When caesium hexafluorobromate (No. 166) is calculated with mBEEF, the unit-cell volume (hexagonal axes, Z = 3) is 449.0 Å³ and the volume per atom is 18.71 Å³. We ran PBEsol on YTaN2O (No. 42) and found that its cell volume V (40 atoms) is 486.3 Å³. When PdNi5 (No. 10) is calculated with MACE-MPA-0 (machine-learned potential), the volume of the unit cell is 70.57 Å³ and the number of formula units Z is 1. When Pb3ZrTi2O9 (Pmm2) is calculated with PET-MAD-S 1.6 (machine-learned potential), the volume of the unit cell is 202.8 Å³ and the number of atoms in the cell is 15. When Nb4IrRhAl6 (No. 164) is calculated with MS-B86bl, the unit cell volume (Z = 1) is 185.7 Å³. We ran PET-OMat-S (machine-learned potential) on YSc3In2N6 (No. 156) and found that its unit cell volume (Z = 1) is 150.5 Å³. We ran r²SCAN on IrPd2TlAl2 (P4/nmm) and found that its cell volume (Z = 2) is 207.2 Å³. When Ge3SbTe6 (No. 11) is calculated with r²SCAN+rVV10, the unit-cell volume (20 atoms) is 594.6 Å³. We ran vdW-DF-C09 on RbAlPBr (No. 9) and found that its cell volume (16 atoms) is 476.3 Å³. We ran PBEsol on InGaZnO4 (Imma) and found that its volume of the conventional unit cell is 323.9 Å³, its number of atoms in the cell is 28 and its volume per atom is 11.57 Å³. We ran PBE on GeTaCSn (No. 25) and found that its cell volume V is 79.75 Å³, its number of atoms in the cell is 4 and its volume per atom is 19.94 Å³. When PdNi2AuSn2 (No. 65) is calculated with HSE06, the conventional cell volume (Z = 2) is 212.4 Å³. When wilkmanite (Ni3Se4) (C2/m) is calculated with PBEsol, the unit cell volume (14 atoms) is 223.5 Å³. When ZrRuPdSi2 (No. 119) is calculated with LAK, the unit-cell volume is 158.9 Å³ and the number of atoms in the cell is 10. We ran PET-OMat-S (machine-learned potential) on Al3Ga3S6Te2Se (No. 8) and found that its cell volume (Z = 2) is 750.9 Å³. We ran r²SCAN on Pt3Au2Cu (P-3m1) and found that its unit cell volume is 92.63 Å³ and its number of formula units Z is 1.